r2SCAN with HSE06 band edges gives a F-on-S substitution in RhSbS$_{3}$ (Pnma) (site 4c at 0.17 0.25 0.49) a zero phonon line (electron capture at charge 0) of 0.66 eV and a relaxation energy (electron capture at charge 0) of 0.51 eV.

r2SCAN with HSE06 band edges gives an Al-on-Ge substitution in Ba$_{2}$ZnGe$_{2}$O$_{7}$ (P-42$_{1}$m) a zero phonon line (electron capture at charge 0) of 3.38 eV, a relaxation energy (electron capture at charge 0) of 1.10 eV, a mean phonon energy (electron capture at charge 0) of 50 meV, a lower bound on the Huang Rhys factor (electron capture at charge 0) of 21.7, a classical barrier to nonradiative capture (electron capture at charge 0) of 1.19 eV and an emission peak if radiative (electron capture at charge 0) of 2.28 eV.

r2SCAN with HSE06 band edges predicts that a native Sc interstitial in SrSc$_{2}$F$_{8}$ (C2/m) has a zero phonon line (hole capture at charge +2) of 5.99 eV, a relaxation energy (hole capture at charge +2) of 2.01 eV, a mean phonon energy (hole capture at charge +2) of 50 meV, a lower bound on the Huang Rhys factor (hole capture at charge +2) of 40.6 and an emission peak if radiative (hole capture at charge +2) of 3.98 eV.

r2SCAN+rVV10 with HSE06 band edges gives an As-on-Se substitution in rock-salt strontium monoselenide (Fm-3m) a zero phonon line (electron capture at charge 0) of 1.80 eV, a relaxation energy (electron capture at charge 0) of 0.44 eV, a mean phonon energy (electron capture at charge 0) of 19 meV, a lower bound on the Huang Rhys factor (electron capture at charge 0) of 22.7, a classical barrier to nonradiative capture (electron capture at charge 0) of 1.06 eV and an emission peak if radiative (electron capture at charge 0) of 1.36 eV.

r2SCAN with HSE06 band edges predicts that H in an interstitial position in sulvanite-type copper vanadium selenide has a zero phonon line (electron capture at charge +1) of 0.97 eV, a relaxation energy (electron capture at charge +1) of 0.10 eV, a mean phonon energy (electron capture at charge +1) of 61 meV, a classical barrier to nonradiative capture (electron capture at charge +1) of 1.87 eV, an emission peak if radiative (electron capture at charge +1) of 0.87 eV and an emission width at 300 K (electron capture at charge +1) of 0.20 eV.

r2SCAN+rVV10 with HSE06 band edges predicts that a Bi monovacancy in matlockite-type bismuth(III) oxychloride (remark: further charges may be stable) has a zero phonon line (electron capture at charge +1) of 2.03 eV, a relaxation energy (electron capture at charge +1) of 2.63 eV, a mean phonon energy (electron capture at charge +1) of 32 meV, a lower bound on the Huang Rhys factor (electron capture at charge +1) of 83.2 and a classical barrier to nonradiative capture (electron capture at charge +1) of 0.03 eV.

r2SCAN with HSE06 band edges gives a N-on-O substitution in Bi$_{6}$ZnO$_{7}$(PO$_{4}$)$_{2}$ (C2) (site 4c at 0.18 0.69 0.85) a zero phonon line (electron capture at charge 0) of 2.64 eV, a mean phonon energy (electron capture at charge 0) of 60 meV and an emission peak if radiative (electron capture at charge 0) of 1.62 eV.

r2SCAN with HSE06 band edges gives a S-on-F substitution in iridium(III) fluoride (R-3c) a zero phonon line (hole capture at charge -1) of 2.53 eV, a relaxation energy (hole capture at charge -1) of 0.18 eV, a mean phonon energy (hole capture at charge -1) of 45 meV, a lower bound on the Huang Rhys factor (hole capture at charge -1) of 3.9, a classical barrier to nonradiative capture (hole capture at charge -1) of 7.91 eV and an emission peak if radiative (hole capture at charge -1) of 2.36 eV.

r2SCAN with HSE06 band edges gives a N monovacancy in cubic trizirconium tetranitride (remark: further charges may be stable) a zero phonon line (electron capture at charge +3) of 0.90 eV, a relaxation energy (electron capture at charge +3) of 0.45 eV, a mean phonon energy (electron capture at charge +3) of 49 meV, a lower bound on the Huang Rhys factor (electron capture at charge +3) of 9.2, a classical barrier to nonradiative capture (electron capture at charge +3) of 0.11 eV and an emission peak if radiative (electron capture at charge +3) of 0.45 eV.

r2SCAN with HSE06 band edges gives an O-on-F substitution in lithium hexafluorohafnate (P-31m) a zero phonon line (electron capture at charge 0) of 5.46 eV, a relaxation energy (electron capture at charge 0) of 1.99 eV, a mean phonon energy (electron capture at charge 0) of 57 meV, a lower bound on the Huang Rhys factor (electron capture at charge 0) of 34.9 and an emission peak if radiative (electron capture at charge 0) of 3.47 eV.

r2SCAN+rVV10 with HSE06 band edges predicts that a native Se interstitial in Mg$_{2}$CdSe$_{3}$ (Cc) has a zero phonon line (electron capture at charge +1) of 2.25 eV, a relaxation energy (electron capture at charge +1) of 0.37 eV, a mean phonon energy (electron capture at charge +1) of 28 meV, a lower bound on the Huang Rhys factor (electron capture at charge +1) of 13.3, a classical barrier to nonradiative capture (electron capture at charge +1) of 2.37 eV and an emission peak if radiative (electron capture at charge +1) of 1.88 eV.

r2SCAN+rVV10 with HSE06 band edges gives a N-on-S substitution in Ga$_{2}$TeS$_{4}$ (I4/m) (remark: further charges may be stable) a zero phonon line (electron capture at charge 0) of 1.92 eV, a relaxation energy (electron capture at charge 0) of 0.42 eV, a mean phonon energy (electron capture at charge 0) of 41 meV, a lower bound on the Huang Rhys factor (electron capture at charge 0) of 10.2, a classical barrier to nonradiative capture (electron capture at charge 0) of 1.35 eV and an emission peak if radiative (electron capture at charge 0) of 1.50 eV.

r2SCAN+rVV10 with HSE06 band edges gives a Se monovacancy in WMoSe$_{4}$ (P-6m2) (site 2i at 2/3 1/3 0.37) a zero phonon line (hole capture at charge -1) of 0.88 eV, a relaxation energy (hole capture at charge -1) of 0.07 eV, an emission peak if radiative (hole capture at charge -1) of 0.81 eV and an emission width at 300 K (hole capture at charge -1) of 0.14 eV.

r2SCAN+rVV10 with HSE06 band edges gives Mn on Ga's site in Ag2InGaSe4 (I-4) (remark: further charges may be stable) a zero phonon line (electron capture at charge 0) of 0.62 eV, a relaxation energy (electron capture at charge 0) of 0.12 eV, an emission peak if radiative (electron capture at charge 0) of 0.50 eV and an emission width at 300 K (electron capture at charge 0) of 0.18 eV.

r2SCAN with HSE06 band edges predicts that a F-on-O substitution in BaW$_{2}$TeO$_{9}$ (P2$_{1}$) (site 2a at 0.01 0.14 0.7) has a zero phonon line (hole capture at charge 0) of 3.57 eV, a relaxation energy (hole capture at charge 0) of 0.97 eV, a mean phonon energy (hole capture at charge 0) of 77 meV, a lower bound on the Huang Rhys factor (hole capture at charge 0) of 12.7, a classical barrier to nonradiative capture (hole capture at charge 0) of 1.73 eV and an emission peak if radiative (hole capture at charge 0) of 2.60 eV.

DD-RSH-CAM predicts that an O monovacancy in orthorhombic barium metatitanate (site 4e at 0.5 0.24 0.27) (remark: further charges may be stable; By its imaginary polar vibration the perfect crystal would distort at 0 K, and these numbers are for the undistorted form) has a zero phonon line (hole capture at charge +1) of 3.73 eV, a relaxation energy (hole capture at charge +1) of 1.44 eV, a mean phonon energy (hole capture at charge +1) of 82 meV and a lower bound on the Huang Rhys factor (hole capture at charge +1) of 17.5.